According to rev-vdW-DF2, Au-site Li in Nb6RuAu (Pm-3) (site fraction 1/4) has a density of states within about 0.4 eV of the Fermi level of 0.831 states/eV per atom.

At the DFT-r2SCAN level, the neutral Al vacancy (site 2 of 2) in Ag2Al (P-62m) (supercell size: 27 atoms) (remark: doubtful) shows a density of states within about 0.4 eV of the Fermi level of 0.207 states/eV per atom.

At the BEEF-vdW level, AgAu8In3 (R3m) shows a density of states within about 0.4 eV of the Fermi level of 0.412 states/eV per atom.

At the BEEF-vdW level, neutral interstitial He in TiNi7 (P-6m2) (supercell size: 24 atoms) shows a density of states within about 0.4 eV of the Fermi level of 1.369 states/eV per atom, a spin polarisation near the Fermi level of -14.32 %, a net spin moment of the cell of 2.397 μB and a largest spin moment on one atom of 0.226 μB.

At the DFT-r2SCAN level, Ni3AuSn2 (P3m1) shows a density of states within about 0.4 eV of the Fermi level of 0.631 states/eV per atom.

According to r2SCAN+SOC, a neutral Ti antisite on the Si site (next to 4 Mo, 2 Si and 4 Ti) in Ti2Mo4Si5 (C2/c) (supercell size: 44 atoms) has a density of states within about 0.4 eV of the Fermi level of 0.589 states/eV per atom.

According to DFT-HSE06, MgLaNi2Ga2 (C2/m) has a density of states within about 0.4 eV of the Fermi level of 0.463 states/eV per atom.

According to vdW-DF2, Fe9PtNi2 (P4/mmm) has a density of states within about 0.4 eV of the Fermi level of 1.198 states/eV per atom, a spin polarisation near the Fermi level of -34.93 % and a largest spin moment on one atom of 2.568 μB.

At the DFT-HSE06 level, Ti-site Sc (next to 8 Ru) in Ti3Nb2Ru6Al (Pmm2) (site fraction 1/6) (remark: doubtful: the average over energy may be far from the value at the Fermi level itself, and can even change the other way) shows a density of states within about 0.4 eV of the Fermi level of 0.191 states/eV per atom.

At the v2-sregTM level, In7As2Sb5 (C2/m) shows a density of states within about 0.4 eV of the Fermi level of 0.523 states/eV per atom.

At the DFT-r2SCAN level, EuPd6Bi (Cmmm) shows a density of states within about 0.4 eV of the Fermi level of 0.929 states/eV per atom, a spin polarisation near the Fermi level of 60.38 % and a largest spin moment on one atom of 6.583 μB.

At the DFT-PBEsol level, Cu-site Ag in LuCu6O8 (Fm-3m) (16.7% Ag-doped) shows a density of states within about 0.4 eV of the Fermi level of 0.452 states/eV per atom.

According to DFT-HSE06, PtIrGeSi3 (Cm) has a density of states within about 0.4 eV of the Fermi level of 0.180 states/eV per atom.

At the DFT-r2SCAN level, the neutral As vacancy (site 2 of 3) in Ba2MgCu3As4 (P-4m2) (supercell size: 30 atoms) shows a density of states within about 0.4 eV of the Fermi level of 0.193 states/eV per atom.

At the HSE12s level, Cl substituting for C (site 3 of 4) in Ta5Nb2C7 (R-3m) (14.3% Cl) shows a density of states within about 0.4 eV of the Fermi level of 0.241 states/eV per atom.

At the DFT-HSE06 level, Sn-site As (site 1 of 4) in ordered Sn0.4Ge0.6 (Cm) (site fraction 1/12) shows a density of states within about 0.4 eV of the Fermi level of 0.135 states/eV per atom.